First-principles data

1. cubic TiV2O4 (Fd-3m, #227): r2SCAN mass density 4.67 g/cm³, E_compound − E_competing phases 10 meV per atom, cohesion energy 6.40 eV per atom
2. MgSiAsP (Cc): r2SCAN 1D RMS atomic displacement (Mg, 0 K) 6.0 pm, 1D RMS atomic displacement (Mg, 300 K) 11.1 pm, 1D RMS atomic displacement (Si, 0 K) 4.9 pm, 1D RMS atomic displacement (Si, 300 K) 8.6 pm, 1D RMS atomic displacement (P, 0 K) 5.0 pm, 1D RMS atomic displacement (P, 300 K) 9.0 pm
3. monoclinic Ti3MoGa (C2/m, #12): r2SCAN Ga quadrupolar coupling constant CQ (absolute value) 24.7 MHz, highest zero-field quadrupole resonance frequency of the Ga nuclei 12.4 MHz
4. (010)-oriented monoclinic C6H4Cl3CsN2O3 surface (P21/m, #11), top layer O, then H, from the bulk band edges: HSE06 surface ionization energy 6.34 eV
5. tetragonal Hf2VFe5B2 (P4/mbm, #127): r2SCAN stiffness matrix element C11 454 GPa, stiffness matrix element C12 174 GPa, stiffness matrix element C13 123 GPa, stiffness matrix element C44 155 GPa
6. monoclinic TeSe5 (C2, #5), 600 K: r²SCAN+rVV10 phononic part of the thermal conductivity 0.80 W/mK, isotope-pure lattice thermal conductivity (LTC) 0.81 W/mK, lattice thermal conductivity at a crystallite size of 100 nm 0.71 W/mK, lattice component of thermal diffusivity 0.55 mm²/s, ρc_v 1.47 MJ/(m³ K), anharmonic phonon linewidth as a percentage of phonon frequency (weighted by heat capacity) 6.5
7. monoclinic Ni8GaSi2 (C2/m, #12): r2SCAN unscreened free-electron (Drude) plasma energy 4.54 eV, minimum Drude plasma frequency over polarization directions 4.26 eV, lowest plasmon energy ħω_pl 19.01 eV, −ε′/ε″ (633 nm) 0.46, fraction of incident sunlight absorbed by an opaque specimen 37 %, daylight transmission at 10 nm thickness 32 %
8. tetragonal TaV2PtN (P4/mmm, #123): r2SCAN number of electrons in occupied 5d states per Ta atom 3.7, band center ε_5d − EF of occupied Ta states -3.43 eV, number of electrons in occupied 3d states per V atom 3.7, band center ε_3d − EF of occupied V states -2.19 eV, number of electrons in occupied 5d states per Pt atom 8.9, band center ε_5d − EF of occupied Pt states -4.06 eV
9. (061)-oriented orthorhombic NbMoB surface (Cmcm, #63): r2SCAN specific surface energy 3.33 J m-2
10. trigonal K2IrAgH6 (P-3m1, #164): r²SCAN shifted to the HSE06 gap refractive index for 589 nm light polarised normal to the c axis 1.84, nc(589 nm) 2.09
11. monoclinic arsenic(III) selenide (P21/c, #14), (010) in-plane biaxial strain of +0.75%: rVV10 calculated minimum vertical band gap 1.197 eV; vs experiment: unstrained As2Se3 (phase not stated): smallest direct gap = 2.0 eV (single crystal, 300 K, optical absorption)
12. orthorhombic Y2ScAl2 (Immm, #71): r2SCAN CIE L* 76, CIELAB a* 4, yellowness (b*) 9, chroma (C*ab) 10
13. rhombohedral Na4In3AlS8 (R-3m, #166): r2SCAN formation enthalpy -1.16 eV per atom
14. melt-quenched amorphous B12Fe71Ta17: r2SCAN (remark: a learned potential made the glass) ρ 9.82 g/cm³
15. rhombohedral Cs2SnHgBr6 (R-3, #148), (0001) in-plane biaxial strain of +1.2%: PBEsol (remark: doubtful: the gap is so narrow that the bands may be crossed or inverted) calculated minimum vertical band gap 1.009 eV
16. rhombohedral Al8PAs7 (R3m, #160): PBE0 calculated minimum vertical band gap 3.519 eV
17. orthorhombic Sc2Ru3Si5 (Ibam, #72): r2SCAN reflectance (λ = 450 nm) 47 %, reflectance (λ = 550 nm) 44 %, reflectance (λ = 633 nm) 44 %, reflectance (λ = 650 nm) 44 %
18. Ba4Mg(CN2)4F2 (P21/c): r2SCAN mh* at 3° from [10−1] 1.6 m₀, mh* at 3° from [101] 2.8 m₀, hole mass along the b-axis 3.1 m₀
19. orthorhombic MgPd14Ag (Amm2, #38): r2SCAN average QTAIM atomic volume of Mg 5.4 Å3, average QTAIM atomic volume of Pd 15.8 Å3, average QTAIM atomic volume of Ag 16.0 Å3
20. orthorhombic iridium sesquisulfide (Ir2S3) (Pbcn, #60), 600 K: r2SCAN phonon thermal conductivity along the a axis 9.9 W/mK, lattice thermal conductivity κl in the b direction 14 W/mK, c-axis phonon thermal conductivity kph 13 W/mK
21. monoclinic CdZn2Te3 (Cc, #9), H interstitial: DD-RSH-CAM (+/-) transition level above the valence band 1.32 eV, (+/-) transition level below the conduction band 1.13 eV
22. tetragonal zinc indium selenide (ZnIn2Se4) (P-42m, #111), 600 K: r²SCAN+rVV10 phononic part of the thermal conductivity 2.8 W/mK, isotope-pure lattice thermal conductivity (LTC) 2.8 W/mK, lattice thermal conductivity at a crystallite size of 100 nm 1.9 W/mK, lattice component of thermal diffusivity 1.8 mm²/s, ρc_v 1.53 MJ/(m³ K), anharmonic phonon linewidth as a percentage of phonon frequency (weighted by heat capacity) 2.4
23. monoclinic EuCdB5O10 (P21/c, #14): r2SCAN electron effective mass for density of states calculations 11 m₀, effective conduction band density of states (300 K) 9.6e+20 per cm³, energy of the next same-spin conduction band above the lowest conduction band 0.00 eV, absolute energy difference between the majority- and minority-spin conduction band edges 3.97 eV, hole effective mass 16 m₀, effective hole mass for density of states calculations 12 m₀
24. amorphous Zn0.6Y0.4O1.2 deposited on AlGaAs2: dielectric-dependent PBE0 (remark: a learned potential made the glass; this method failed its lab check) calculated Eg (insulator) 4.193 eV
25. Fm-3m Pd(100) on Fm-3m NaCl(100): r²SCAN+rVV10 shortest interfacial contact distance 2.56 angstrom, dipole potential step across the interface 1.85 eV
26. half-Heusler LuPtSb: r2SCAN averaged Lu self-IFC 156 N/m, averaged Pt self-IFC 127 N/m, averaged Sb self-IFC 144 N/m
27. hexagonal Mg4RuPtGe2 (P-6m2, #187): r2SCAN principal component of the electric field gradient at the ruthenium site -8.30 ×10²¹ V/m², EFG asymmetry (Ru) 0.00, Ru quadrupolar coupling constant CQ (absolute value) 92.3 MHz, highest zero-field quadrupole resonance frequency of the Ru nuclei 27.7 MHz
28. trigonal NaLiNb2O4 (P-3m1, #164), 600 K: r2SCAN phonon frequency at 50% of cumulative κ_lat (grain size 100 nm) 176 1/cm, phonon frequency at 90% of cumulative κ_lat (grain size 100 nm) 311 1/cm
29. MgFe4Al8 (I4/mmm): r2SCAN (remark: metallic, and in good metals electrons carry most of the heat) Pugh ratio (K/G) 1.48, longitudinal acoustic velocity 7.03 km/s, S-wave velocity VS 4.19 km/s, mean acoustic wave velocity 4.64 km/s, Debye temperature 568 K, glass limit of κ_lat 1.5 W/mK
30. tetragonal CaPd15Bi4 (P4/mmm, #123): r2SCAN CIE L* 84, CIELAB a* 1, yellowness (b*) 2, chroma (C*ab) 2
31. monoclinic Ag3HfF7 (Cm, #8): r2SCAN upper bound on the polarization switching barrier 103 meV per atom, upper bound to the double-well depth of the polar distortion 73.8 meV per atom, upper bound on the theoretical polarization switching field 121 MV/cm, nonpolar reference energy per atom above the polar state 95.0 meV per atom
32. monoclinic Cs4TeSeS4 (Cm, #8): PET-OMat-S (machine-learned potential) bulk modulus 12 GPa